Within r²SCAN, rhombohedral NaNdS2 (space group R-3m) is found to have a G-modulus of 29.1 GPa, an E-modulus of 71.6 GPa, a Poisson's ratio σ of 0.23, a mass density of 3.93 g/cm3, an inverse volume compressibility of 43.0 GPa and a Ranganathan–Ostoja-Starzewski anisotropy index of 0.42.